DFT results

r²SCAN with HSE06 band edges predicts that W on Cd2SeTe(110) (remark: this method failed a lab check: a barrier's change between two contacts on one III–V crystal; this method failed a lab check: a barrier's change between two nitrides or other such compounds on Si or Ge) has an n-type Schottky barrier of -0.600 eV and a p-type Schottky barrier of 1.70 eV.
r²SCAN with HSE06 band edges predicts that CoSi2 on Si(001), with segregated B (remark: this method failed a lab check: a barrier's change on adding atoms) has an n-type Schottky barrier of 0.731 eV and a p-type Schottky barrier of 0.388 eV.